DFT results

Ce2Ga2IBr [P3m1]
functional: r²SCAN+rVV10
net moment: 1.0 μB/formula unit

tetragonal FeTiZn [I4mm]
functional: DFT (r2SCAN)
net moment: 1.03 μB/formula unit

cubic CrF6KRb [F-43m]
functional: LAK
remark: another spin order may be lower
net moment: 2.00 μB/formula unit

rhombohedral Cs2O13Si2U3 [R-3m]
functional: r²SCAN+U
remark: the magnetic order is undecided
net moment: 2.0 μB/formula unit

hexagonal Mo3NaS6 [P6_322]
functional: r²SCAN+rVV10
net moment: 0.00 μB/formula unit

IrFeCoSi [F-43m]
functional: WC
remark: another spin order may be lower
net moment: 4.58 μB/formula unit

Na3CeSn2S6 [C2/m]
functional: DFT (r2SCAN)
net moment: 0.70 μB/formula unit

ScSbSe2 [R-3m]
functional: r²SCAN+rVV10
net moment: 0.00 μB/formula unit

tetragonal AlNSiTh [P4/nmm]
functional: r²SCAN+rVV10
net moment: 0.00 μB/formula unit

HgGa3 [R-3m]
functional: DFT-PBEsol
net moment: 0.00 μB/formula unit

Cs3Mn4Fe2Sb6 [C2/m]
functional: DFT (r2SCAN)
remark: the magnetic order is undecided
net moment: 9.0 μB/formula unit

orthorhombic GePt2Y [Pnma]
functional: DFT (r2SCAN)
net moment: 0.00 μB/formula unit